DFT results

Task: estimate the r²SCAN result for Zr3Ni8Cu (space group #160).
Answer: ε1 at 633 nm -7.2 and imaginary relative permittivity (2nk) at 633 nm 25

Task: estimate the r²SCAN result for CuPdRhSe4 (space group #74).
Answer: ε1 at 633 nm 8.3 and imaginary relative permittivity (2nk) at 633 nm 16